First-principles data

La6Ge2PSe3 in C2/m, No. 12 / r²SCAN+rVV10 / C11 151 GPa / C12 24.2 GPa / C13 27.9 GPa / C22 122 GPa / C23 62.1 GPa / C33 114 GPa